Co2Cu2GaSb in P-6m2; DFT (PBEsol); mean atomic volume 12.9 A^3/atom
SrCa7Mn6Ti2O22 in #1; r2SCAN+U; magnetization 0.37 T; spin polarization ratio at the Fermi level 100 %